DFT results

DFT-r2SCAN gives phosphorus substituting for carbon in 211 MAX phase V2AlC (on 1 of 8 sublattice sites) a density of states within about 0.4 eV of the Fermi level of 0.589 states/eV per atom.